crystal, functional, interface energy [J/m²]
interface between Sr and InAlAs2 (001), DFT-r2SCAN, -2.90
interface between PdIn and Si (001), DFT-r2SCAN, 0.60
interface between Rh2Si and AlN (000-1), DFT-r2SCAN, 2.14
TiPt8 on AlN(0001), DFT-r2SCAN, 1.79
interface between C49-TiSi2 and CdSe (0001), DFT-r2SCAN, -0.01
interface between AuSb2 and AlGaSb2 (001), DFT-r2SCAN, 0.57
interface between TiSi and InP (110), DFT-r2SCAN, 0.46
ZrSi on AlAs(110), DFT-r2SCAN, 0.0679
interface between V and SiGe (001), DFT-r2SCAN, 0.20
"interface between VSi2 and Si (110), with As segregation", DFT-r2SCAN, 1.43
interface between RhGa and AlGaN2 (000-1), DFT-r2SCAN, 2.30
interface between Ag and AlGaAs2 (110), DFT-r2SCAN, 0.93
interface between ScB12 and Si (001), DFT-r2SCAN, 1.73
interface between HfRh3 and BAs (001), DFT-r2SCAN, 0.71
interface between Ir2Si and Ge (110), DFT-r2SCAN, 1.25
interface between WN and ZnTe (001), DFT-r2SCAN, 0.30
interface between LaSi and AlGaSb2 (001), DFT-r2SCAN, -0.146
interface between HfZn2 and GaN (0001), DFT-r2SCAN, 0.09
TaGe2 on SiGe(110), DFT-r2SCAN, 1.09
YS on GaAs(001), DFT-r2SCAN, 0.09
TiSi2 on ZnSe(110), DFT-r2SCAN, 1.01
interface between Nb and c-BN (110), DFT-r2SCAN, 2.80
interface between Tb and GaAs (001), DFT-r2SCAN, -3.97
interface between PtTe2 and SiGe (110), DFT-r2SCAN, 0.53